DFT results

When cubic boron monophosphide is calculated with PBE+D4, the unit cell volume (Z = 4) is 91.23 Å³.

We ran r2SCAN+U on VCrTlO7 (P1, #1) and found that its unit cell volume (Z = 1) is 159.5 Å³ and its volume per atom is 15.95 Å³.

We ran PBEsol on SnTiPb2O6 (P4/mmm, #123) and found that its volume of the unit cell (10 atoms) is 127.6 Å³.

We ran PBE on Nb4Ni3P8 (P-4m2) and found that its unit-cell volume is 211.2 Å³ and its number of formula units Z is 1.

When BaSnO3 (R-3) is calculated with PBEsol, the unit cell volume (hexagonal axes) is 483.0 Å³ and the number of atoms in the cell is 30.

We ran SevenNet-0 (machine-learned potential) on NbTaNa2O6 (P4/mmm, #123) and found that its volume of the conventional unit cell (10 atoms) is 127.6 Å³.

We ran PBEsol on HfTiNbN3 (Imm2) and found that its volume of the unit cell (12 atoms) is 125.5 Å³.

When BiNiO3 (bismuth nickel oxide) (R3, #146) is calculated with r2SCAN+U, the unit-cell volume (hexagonal axes) is 369.3 Å³ and the number of atoms in the cell is 30.

When Al2GaP2As (P3m1) is calculated with GFN1-xTB (tight binding), the unit cell volume (Z = 1) is 130.8 Å³ and the volume per atom is 21.80 Å³.

When Zr2LaNaO6 (Pmn21, #31) is calculated with MACE-MPA-0 (machine-learned potential), the cell volume V is 277.0 Å³ and the number of formula units Z is 2.

When Ga2O3 (gallia) (Pnnm, #58) is calculated with r2SCAN, the conventional cell volume is 144.3 Å³, the number of atoms in the cell is 10 and the volume per atom is 14.43 Å³.

When In4NAs2Sb (P3m1, #156) is calculated with PET-MAD-S 1.6 (machine-learned potential), the unit cell volume is 210.6 Å³ and the number of atoms in the cell is 8.

When Nb4Si3GeS4 (I-42m, #121) is calculated with rVV10, the volume of the conventional unit cell is 391.5 Å³, the number of formula units Z is 2 and the volume per atom is 16.31 Å³.

When As2SO6 (P21212, #18) is calculated with HSE06+D3, the unit cell volume is 252.5 Å³ and the number of formula units Z is 2.

When Sc4Te3S9 (Cm, #8) is calculated with rev-vdW-DF2, the conventional cell volume is 651.9 Å³ and the number of formula units Z is 2.

We ran HSE06 on PdNiTi2 (P4mm, #99) and found that its volume of the unit cell (4 atoms) is 58.03 Å³ and its volume per atom is 14.51 Å³.